First-principles data

Compound; Space group; Functional; Result
NH₄Mg(HSO₄)(SO₄)·2H₂O; P-1; r²SCAN+rVV10; "cell volume 413.5 Å³; number of atoms in the cell 46"
Cu₅Te₄; P4mm; DFT-r2SCAN; unit cell volume (9 atoms) 191.4 Å³
CaCd₂; Imma; DFT-r2SCAN; "unit cell volume 313.2 Å³; number of formula units Z 4; volume per atom 26.10 Å³"
NaTlZn₂F₆; Pmm2; WC; "volume of the conventional unit cell 133.4 Å³; number of formula units Z 1; volume per atom 13.34 Å³"
CaTiO₃ (calcium titanium oxide); R-3; DFT-r2SCAN; "unit cell volume (hexagonal axes) 365.5 Å³; number of atoms in the cell 30"
Cd₃ZnSe₄; Cm; N12; "volume of the unit cell 430.6 Å³; number of formula units Z 2"
Pd2Si; P-62m; DFT-PBEsol; "unit-cell volume 124.8 Å³; number of atoms in the cell 9; volume per atom 13.87 Å³"
CdBe₆S₇; R3m; PET-MAD-S 1.6+D3(BJ) (machine-learned potential); "unit cell volume (hexagonal axes, 42 atoms) 650.5 Å³; volume per atom 15.49 Å³"
B1 barium selenide; -; DFT-r2SCAN; "cell volume V 293.4 Å³; number of atoms in the cell 8"
HfZr₄Hg; P4/mmm; PET-OMat-S (machine-learned potential); "unit cell volume (Z = 1) 135.7 Å³; volume per atom 22.62 Å³"
Au5Si3; P4/mmm; DFT-r2SCAN; "volume of the unit cell (Z = 1) 137.0 Å³; volume per atom 17.13 Å³"
orthorhombic OsB2; Pmmn; DFT-PBEsol; "unit cell volume (6 atoms) 54.59 Å³; volume per atom 9.098 Å³"
WP; I41md; DFT-r2SCAN; unit-cell volume (Z = 4) 115.8 Å³
TiNiCo₂; P4/mmm; PET-OMat-S (machine-learned potential); "unit cell volume 46.19 Å³; number of formula units Z 1"
LuCuIn₃; I4mm; DFT-r2SCAN; conventional cell volume (10 atoms) 222.1 Å³
Zn₃V₂O₈ (zinc orthovanadate); P-1; MACE-MPA-0 (machine-learned potential); "volume of the unit cell 172.5 Å³; number of formula units Z 1"
V₄Mo; R-3m; DFT-r2SCAN; conventional cell volume (hexagonal axes, Z = 3) 205.4 Å³
Pt6CoSi7; P4/mmm; DFT-r2SCAN; "cell volume V 191.9 Å³; number of atoms in the cell 14; volume per atom 13.71 Å³"
MgCdZnS₃; R3m; AM05; "cell volume V (hexagonal axes) 402.7 Å³; number of atoms in the cell 18"
LaY2S4; Cmcm; DFT-r2SCAN; "volume of the unit cell 673.7 Å³; number of formula units Z 4; volume per atom 24.06 Å³"
defect stannite zinc indium selenide; I-42m; DFT-PBEsol; "unit cell volume 372.4 Å³; number of formula units Z 2; volume per atom 26.60 Å³"
BaCa₂O₃; Immm; MACE-MPA-0 (machine-learned potential); "unit-cell volume (12 atoms) 209.8 Å³; volume per atom 17.48 Å³"
RbKSb₂O₆; P4/mmm; MACE-MPA-0 (machine-learned potential); "conventional cell volume 133.6 Å³; number of atoms in the cell 10"
Mg₃BN₃ (magnesium boron nitride); R-3c; DFT-r2SCAN; "cell volume (hexagonal axes) 433.9 Å³; number of atoms in the cell 42"
Sn₇Ge₃Si₂; P3m1; HSE12; "volume of the conventional unit cell (12 atoms) 348.4 Å³; volume per atom 29.03 Å³"
RaPdAs₂; Cmcm; r²SCAN+rVV10; cell volume V (Z = 4) 389.3 Å³
Cu₂HfSe₃; P2₁/m; DFT-PBEsol; "conventional cell volume 244.9 Å³; number of formula units Z 2"
Ca₃GeO; Imma; DFT-HSE06; "volume of the unit cell (20 atoms) 420.3 Å³; volume per atom 21.01 Å³"
In4HgTe3; P2/c; PET-OMAD-S (machine-learned potential); unit-cell volume (16 atoms) 457.5 Å³
Sr₃Cu₂Sc₂O₅S₂; I4/mmm; r²SCAN+rVV10; unit cell volume (Z = 2) 423.9 Å³
Si2O(BO3)2; R-3; DFT-r2SCAN; "unit cell volume (hexagonal axes) 436.3 Å³; number of formula units Z 3; volume per atom 13.22 Å³"
Mn2FeSb2; P3m1; DFT-r2SCAN; "cell volume V 92.10 Å³; number of atoms in the cell 5"